Q: What does r2SCAN give for Pb<sub>3</sub>PtSr (I4mm) (P = 5 GPa)?
A: The frequency of the lowest Γ-point optical mode (negative values denote imaginary frequencies) is 28.72 cm-1.

Q: What does PET-OMat-S (machine-learned potential) give for Pb<sub>3</sub>Cd<sub>2</sub>O<sub>8</sub> (C2/m)?
A: The frequency of the lowest Γ-point optical mode (negative values denote imaginary frequencies) is 67.38 cm-1.

Task: estimate the HSE06 result for ZnNiNa<sub>2</sub>O<sub>4</sub> (P2/m) (+2.4% strain applied along the [100] axis).
Answer: frequency of the lowest Γ-point optical mode (negative values denote imaginary frequencies) 100.6 cm-1

Q: What does PBEsol give for CrMo<sub>2</sub>W (F-43m) ((001) biaxial strain, ε = -2.25%)?
A: The frequency of the lowest Γ-point optical mode (negative values denote imaginary frequencies) is 180.2 cm-1.

Q: What does r2SCAN give for WB2 (R-3m)?
A: The frequency of the lowest Γ-point optical mode (negative values denote imaginary frequencies) is 139.7 cm-1.

Q: What does PET-MAD-S 1.6 (machine-learned potential) give for TaSi3CGe3 (Pmm2)?
A: The frequency of the lowest Γ-point optical mode (negative values denote imaginary frequencies) is 77.30 cm-1.

Task: estimate the MACE-MPA-0 (machine-learned potential) result for MgGa2Se4 (Fd-3m) (on the lattice of MgSc2Se4).
Answer: frequency of the lowest Γ-point optical mode (negative values denote imaginary frequencies) 21.63 cm-1

Q: What does SevenNet-l3i5 (machine-learned potential) give for Nb<sub>6</sub>Ti<sub>7</sub> (R-3m)?
A: The frequency of the lowest Γ-point optical mode (negative values denote imaginary frequencies) is 46.94 cm-1.